Ra₂MnTaO₆ (I4/mmm, #139) by r2SCAN + spin-orbit coupling => orbital contribution to the Mn magnetic moment with spins oriented along the c axis -0.032 μ_B, orbital magnetic moment of manganese with spins along [1 1̄ 0] -0.005 μ_B
Y₄CoPd₃ (P4/mmm, #123) by r2SCAN + spin-orbit coupling => orbital contribution to the Co magnetic moment with spins oriented along the c axis 0.055 μ_B, orbital magnetic moment of cobalt with spins along the a axis 0.059 μ_B